KOsBr6 (space group C2/c, No. 15) | r²SCAN+rVV10 | magnetic moment: 0.00 μB per atom